| Compound | Space group | Theory | Remark | Absorption threshold for vertical transitions at α = 1 μm⁻¹ [eV] | Computed energy difference ΔE (absorption onset minus band gap) [eV] | Absorption threshold for vertical transitions at α = 10 μm⁻¹ [eV] | Absorption coefficient at 589 nm from direct transitions [per μm] | Theoretical maximum power conversion efficiency of a 0.5 μm thick solar cell from direct absorption [%] |
|---|---|---|---|---|---|---|---|---|
| La₂I₃Cl₃ | P-6, no. 174 | r2SCAN+rVV10 shifted to the HSE06 gap | - | 3.91 | 0.06 | 4.17 | 0.00 | 0.1 |
| BaCrO₄ | I4₁/a, no. 88 | r2SCAN shifted to the HSE06 gap | - | 4.13 | 0.06 | 4.34 | 0.00 | 0.0 |
| Sr₄SeS₃ | P4/mmm, no. 123 | r2SCAN+rVV10 shifted to the HSE06 gap | - | 3.79 | 0.52 | 3.97 | 0.00 | 0.6 |
| Li₂SrSiO₄ | P3₁21, no. 152 | r2SCAN shifted to the HSE06 gap | - | 6.93 | 0.45 | 7.53 | 0.00 | 0.0 |
| Na2CeF6 | P321 | r2SCAN shifted to the HSE06 gap | - | 4.50 | 0.05 | 4.56 | 0.00 | 0.0 |
| BaY2F8 | P4/mmm | r2SCAN shifted to the HSE06 gap | - | 9.10 | 0.66 | 10.13 | 0.00 | 0.0 |
| NaPuSiS₄ | P-1, no. 2 | r2SCAN shifted to the HSE06 gap | - | 2.90 | 0.03 | 4.50 | 0.00 | 5.5 |
| RbSrMnBr₅ | C2/c, no. 15 | r2SCAN+U+rVV10 shifted to the HSE06 gap | - | 5.08 | 0.12 | 5.87 | 0.00 | 0.0 |
| Cs₂TiSnO₄ | Pmmn, no. 59 | r2SCAN shifted to the HSE06 gap | - | 3.89 | 0.09 | 4.17 | 0.00 | 0.1 |
| GeOSe | Cc, no. 9 | r2SCAN shifted to the HSE06 gap | - | 3.44 | 0.64 | 3.78 | 0.00 | 1.2 |
| Na₅WO₄N | Cmc2₁, no. 36 | r2SCAN shifted to the HSE06 gap | - | 4.83 | 0.16 | 4.99 | 0.00 | 0.0 |
| Bi₂S₆O₂₁ | P-1, no. 2 | r2SCAN shifted to the HSE06 gap with spin–orbit coupling | - | 4.82 | 0.03 | 5.03 | 0.00 | 0.0 |
| FrReO₄ | I4₁/a, no. 88 | r2SCAN shifted to the HSE06 gap | - | 6.01 | 0.05 | 6.07 | 0.00 | 0.0 |
| Ba₂AuO₂Br | R-3m, no. 166 | r2SCAN+rVV10 shifted to the HSE06 gap | - | 3.73 | 0.25 | 4.93 | 0.00 | 0.8 |
| NaSeH | R3m, no. 160 | r2SCAN shifted to the HSE06 gap | - | 3.57 | 0.02 | 4.49 | 0.00 | 1.0 |
| CeYBr₆ | C2/m, no. 12 | r2SCAN+rVV10 shifted to the HSE06 gap | - | 6.16 | 1.87 | 6.97 | 0.00 | 0.0 |
| FrBa₂Co₂F₉ | R3m, no. 160 | r2SCAN+U shifted to the HSE06 gap | - | 5.98 | 0.84 | 7.05 | 0.00 | 0.0 |
| Cs₂KSb₂Cl₉ | P-3m1, no. 164 | r2SCAN+rVV10 shifted to the HSE06 gap | - | 3.00 | 0.08 | 3.23 | 0.00 | 4.4 |
| TlIF₆ | R-3m, no. 166 | r2SCAN shifted to the HSE06 gap with spin–orbit coupling | - | 4.34 | 0.25 | 4.41 | 0.00 | 0.0 |
| Na2AgCuF8 | P-1 | r2SCAN shifted to the HSE06 gap | - | 3.68 | 0.18 | 5.04 | 0.00 | 0.6 |
| Rb₄AtBr₃ | Cmmm, no. 65 | r2SCAN shifted to the HSE06 gap with spin–orbit coupling | - | 3.96 | 0.19 | 5.32 | 0.00 | 0.1 |
| monoclinic double perovskite Ba₂NdNbO₆ | C2/m, no. 12 | r2SCAN shifted to the HSE06 gap | 4f levels left out | 4.78 | 0.22 | 4.97 | 0.00 | 0.0 |
| LuOAt | P4/nmm, no. 129 | r2SCAN shifted to the HSE06 gap with spin–orbit coupling | - | 2.84 | 0.12 | 3.87 | 0.00 | 6.3 |
| Na₃Mn₃GeO₈ | C2/m, no. 12 | r2SCAN+U shifted to the HSE06 gap | - | 3.39 | 0.23 | 4.94 | 0.00 | 1.9 |
| C₁₆H₂₆O₂S₂ | P-1, no. 2 | r2SCAN+rVV10 shifted to the HSE06 gap | - | 4.66 | 0.02 | 4.85 | 0.00 | 0.0 |
| Pb5Cu2(CO3)(SO4)3(OH)6 | Pmn21 | r2SCAN+rVV10 shifted to the HSE06 gap | - | 4.38 | 0.03 | 6.89 | 0.00 | 0.0 |
| Tc(SO4)2 | C2/c | r2SCAN+rVV10 shifted to the HSE06 gap | - | 3.72 | 0.03 | 3.72 | 0.00 | 0.5 |
| BiF3 | P-3c1 | r2SCAN shifted to the HSE06 gap with spin–orbit coupling | - | 5.83 | 0.11 | 5.83 | 0.00 | 0.0 |
| LaAs₃O₉ | Cmcm, no. 63 | r2SCAN shifted to the HSE06 gap | - | 3.77 | 0.82 | 4.78 | 0.00 | 0.7 |
| SrMnTi(PO₄)₃ | Cc, no. 9 | r2SCAN+U shifted to the HSE06 gap | - | 2.91 | 0.14 | 3.36 | 0.00 | 5.4 |
| Tl₂BiAuCl₆ | P1, no. 1 | r2SCAN+rVV10 shifted to the HSE06 gap | - | 3.42 | 0.28 | 4.21 | 0.00 | 1.9 |
| C16H15NO3S2 | P-1 | r2SCAN+rVV10 shifted to the HSE06 gap | - | 3.36 | 0.02 | 3.43 | 0.00 | 1.9 |